Computed values

Compound; Space group; System; Method; Orientationally averaged effective hole mass (harmonic average) [m_0]; Strain energy per atom [meV atom⁻¹]; Half-trace of the in-plane stress tensor (compression negative) [GPa]
Pb2SnTiO6; Fm-3m; +0.75% biaxial strain in the (001) plane; r²SCAN; 0.550; 1.284; 2.390